Calculated properties

AuCd-type MoIr(100) surface / RPA, on RPBE's structures / E_ads^RPA(CO) -1.63 eV
MgRuB (space group #63) / r²SCAN / position of the reflectivity dip 650 nm / minimum reflectance of the dip 33 %
In6Ga (space group C2/m) / r²SCAN / unscreened Drude plasma energy 8.98 eV / minimum unscreened ħω_p over polarizations 8.53 eV / lowest plasmon excitation energy 11.38 eV / plasmonic quality factor −ε_1/ε_2 at 633 nm 1.7 / solar absorptance of an opaque sample 12 % / visible light transmission (VLT) through a 10 nm film 14 %
CdBeSe2 (space group #122) / r2SCAN+rVV10 / E_f -0.81 eV/atom
ordered Hf2.5Zr2.5Ga3 (space group #38) / r²SCAN / worst-axis ρ_0λ 33.4 ×10⁻¹⁶ Ω m² / degree of spin polarization of the current -2 %
ordered Hf0.5Zr0.5Ga (space group #119) / r²SCAN / DOS at E_F with SOC 0.43 per eV per atom
Ba7Ti2Ta4O21 (space group R-3m) / r²SCAN / pressure dependence ∂ν_i/∂P of the highest-frequency vibration 4.1 cm-1/GPa / Grueneisen coefficient of the highest-lying vibrational mode 0.60 / minimum Grüneisen coefficient of vibrational modes with wavenumbers of at least 50 cm-1 0.53 / incompressibility 128 GPa
BaNiRu2O8 (space group #12) / r2SCAN+U / elastic constant C44 26.2 GPa / elastic constant C55 23.6 GPa / elastic constant C66 12.4 GPa / elastic constant C15 -16.1 GPa / elastic constant C25 -7.0 GPa / elastic constant C35 -12.1 GPa
ZnBe2Se3(33-1) surface (space group #9), Se termination above ZnBe2Se2, from the bulk band edges / HSE06 / surface electron affinity χ 2.87 eV
K6InP3 (space group #1) / r2SCAN+rVV10 / average atomic basin volume of potassium from Bader analysis 24.1 Å³ / average atomic basin volume of indium from Bader analysis 29.1 Å³ / average atomic basin volume of phosphorus from Bader analysis 48.3 Å³
HgAl2SiAs4 (space group P-42m) / HSE06 / calculated energy band gap 0.74 eV
CaGeTe2 (space group #6) / r2SCAN+rVV10 / calculated density 5.01 g cm⁻³ / decomposition energy ΔE_d (compound minus competing phases) 47 meV atom⁻¹ / atomization energy per atom 3.77 eV/atom
CuS3I (space group #1) / r2SCAN+rVV10 / E_f -0.05 eV/atom
LiSrCeS3 (space group #62) / r²SCAN / a-axis electron effective mass 3.3 m_0 / electron effective mass along c 3.4 m_0 / b-axis electron effective mass 3.6 m_0
La3Au2Ge2 (space group #12) / r²SCAN / Fermi-level density of states 0.86 per eV per atom
C2H9ClFeN3O3S (space group #2) / r2SCAN+rVV10 / energy above hull (E_hull) 317 meV atom⁻¹ / atomization energy per atom 3.88 eV/atom / calculated density 1.94 g cm⁻³
ZrTi2Ru (space group #123) / HISS / calculated energy band gap 0.00 eV
La3AlSe2 (space group #71) / r2SCAN+rVV10 / K_0 62 GPa
BiSbSSe2 (space group #156), cell parameters taken from InSbSSe2 / HSE06+D3(BJ) / calculated direct gap E_g,dir 0.185 eV
tetragonal SrCrO3 (space group P4/mmm), neutral O vacancy, site 1c at 0.5 0.5 0, O-rich / r2SCAN+U (remark: Another defect let the crystal relax to a form that is 9 meV per atom lower, so the crystal may be unstable, though in a metal so small a gain may come from the sampling of k-points) / defect formation energy without geometry optimisation 3.65 eV / change in total magnetization 0.0 μ_B
TlCu2RuCl8 (space group #2) / HSE06 / calculated direct gap E_g^dir 0.74 eV
Zn2P2S6 (space group #148) / HSE06 / calculated E_g (monolayer) 3.39 eV
CdHg3Mg4S2Se6 (space group #8), uniaxial strain ∥ [010]: +2% / PET-MAD-S 1.6 (machine-learned potential) / elastic strain energy 1.473 meV atom⁻¹ / uniaxial normal stress (compression negative) 0.864 GPa
ScPtGaSi (space group #36) / r²SCAN / partial DOS of Sc 3d states at E_F per eV and Sc atom 0.51 / partial DOS of Pt 5d states at E_F per eV and Pt atom 0.14 / partial DOS of Ga 4s states at E_F per eV and Ga atom 0.024 / partial DOS of Ga 4p states at E_F per eV and Ga atom 0.13 / partial DOS of Si 3p states at E_F per eV and Si atom 0.13
YZnSn (space group #194) / r²SCAN / E_f -0.69 eV/atom
Zr2CoSi2 (space group C2/m), -1% uniaxial strain along [100] / r²SCAN / minimum optical phonon frequency ω_min at the Γ point (imaginary modes negative) 125.1 cm^-1
Be2PtBr8 (space group C2/m) / r2SCAN+rVV10 / effective hole mass parallel to b 0.95 m_0 / effective hole mass along the crystallographic c axis 2.5 m_0 / hole effective mass along [100] 3.7 m_0
IrSi64 (space group #215) / r²SCAN / calculated density 2.55 g cm⁻³
ThRu4As10P2 (space group #44) / r²SCAN / max. principal κ_L (300 K, BTE, r2SCAN) 5.30 W/mK
ScUS4 (space group #12) / HSE06 / calculated energy band gap 1.92 eV
LaRhC2(001) surface (space group #76), Rh termination above C / r²SCAN / work function 4.32 eV
Fe3PtPd2Ni2 (space group Amm2) / PBEsol / net magnetic moment μ 1.35 μ_B/atom